compound	space group	system	functional	remark	γ_surf [J m-2]	measured
Bi1 Cs2 Li1 O3	P21/m, monoclinic	(101) face	r2SCAN meta-GGA	-	0.2	-
Cs16Hg7BeI8Br24	Cm	(100) surface	r2SCAN meta-GGA	-	0.1	-
Br5 Fr4 Rb1	Immm, orthorhombic	(001) face, 12.8 Å thick layer	HSE06 hybrid DFT	-	0.2	-
Bi1 Hf1 Ir1 Pt3 Sb3 Sc3	R3m, rhombohedral	(11-20) face	r2SCAN meta-GGA	-	1.6	-
Ca2TmTaO6	Imm2	(001) surface	r2SCAN meta-GGA	-	1.0	-
Fe1 N1 Zr3	Cmcm, orthorhombic	(023) face	r2SCAN meta-GGA	-	2.0	-
W3Ag	Immm	(010) surface, 6.6 Å film	r2SCAN meta-GGA	-	2.7	-
Mn3Pt	P63/mmc	(10-11) surface	r2SCAN meta-GGA	-	1.9	-
S1 Sn1	P212121, orthorhombic	(010) face, 14.8 Å thick layer	r2SCAN+SOC	doubtful: it includes the strain energy of another functional's geometry	0.3	-
Co2 Ni7	P-31m, trigonal	(0001) face, terminated by 3 Ni over Co2Ni	r2SCAN meta-GGA	-	2.0	-
Co5 Ir2	C2/m, monoclinic	(111) face	r2SCAN meta-GGA	-	2.4	-
Al1 Bi1 Cd1 Te1	R3m, rhombohedral	(01-18) face	r2SCAN+rVV10	-	0.5	-
ordered Cs0.5K0.5ClO4	R-3m, rhombohedral	(10-14) face	r2SCAN meta-GGA	-	0.1	-
Li2PtSi	P4/mmm	(111) surface	DFT (PBEsol)	perhaps lowered by a distortion	0.4	-
Fe8 Zn1	I4/mmm, tetragonal	(110) face	r2SCAN meta-GGA	-	2.2	-
Ag2 B1 Ga1 S4	I-4, tetragonal	(101) face	r2SCAN+rVV10	-	0.5	-
Au1 B1 Pd4	C2/m, monoclinic	(11-1) face	r2SCAN meta-GGA	-	1.6	-
Al3 Hf2	Fdd2, orthorhombic	(111) face	r2SCAN meta-GGA	-	2.0	-
Sr2ScO3F	P4/nmm	(100) surface, 6.0 Å film	SOGGA	doubtful: it includes the strain energy of another functional's geometry	0.9	-
Ag1 Al1 Sn1 Te4	I-4, tetragonal	(103) face	r2SCAN+rVV10	-	0.5	-
Co5 Fe1	Cmmm, orthorhombic	(010) face, 10.5 Å thick layer	HSE06 hybrid DFT	doubtful: it includes the strain energy of another functional's geometry	1.9	-
Cu2In2Se3S	C2	(110) surface	r2SCAN meta-GGA	-	0.4	-
BiF5	I4/m	(110) surface, ending in F over F and BiF	r2SCAN+rVV10	-	0.1	-
BiGaO3	R3c	(01-12) surface	r2SCAN+rVV10	-	1.0	-
YCoC	P42/mmc	(101) surface	r2SCAN meta-GGA	-	1.9	-
rock-salt InAs	Fm-3m, cubic	(110) face, 12.0 Å thick layer	vdW-DF-cx	-	0.7	InAs (F-43m): surface energy 0.43 J/m² (single crystal, (110) face, indentation)
Ba7 Ca1 Sr4	C2/m, monoclinic	(310) face, terminated by Ba7 Ca1 Sr4 over Ba7 Ca1 Sr4	r2SCAN meta-GGA	-	0.3	-
Pt1 Ru1 Te4	P21/c, monoclinic	(001) face	r2SCAN+rVV10	-	0.6	-
Sb2Se2S	Pnma	(201) surface	r2SCAN+rVV10	-	0.3	-
Cs3AlO3	P21/c	(110) surface	r2SCAN meta-GGA	-	0.3	-
Co1 Ni3 Pt3	R3m, rhombohedral	(11-20) face, 5.3 Å thick layer	PET-OMat-S (machine-learned potential)	-	2.3	-
Mg2SSe	I-42d	(110) surface, 10.2 Å film	DFT (PBEsol)	-	0.6	-